First-principles data

1. FeCoSi₂ (iron cobalt silicide) (P2₁, no. 4): r²SCAN net magnetization 0.26 Bohr magnetons per atom
2. Sr₃Ti₂TaO₉ (strontium titanium tantalum oxide) (P3̄m1, no. 164): r²SCAN+U net magnetization 0.00 Bohr magnetons per atom
3. Ta₂₀C₁₉ (tantalum carbide) (C2/m, no. 12): r²SCAN net magnetization 0.00 Bohr magnetons per atom
4. intermetallic La₂MgAg (P4/mmm, no. 123): r²SCAN net magnetization 0.14 Bohr magnetons per atom